First-principles data

Q: What does r²SCAN give for Zr0.7Cu0.3 metallic glass (remark: a learned potential made the glass; not converged)?
A: The thermopower at 300 K is 1.8 μV/K.